Simulation summary

Within r2SCAN, Hf3Cu4Zn2 in C2/m is found to have a CIE L* of 82, a colour parameter a* of -3, a b* (CIELAB color) of 7 and a colour coordinate C* (CIELAB) of 8.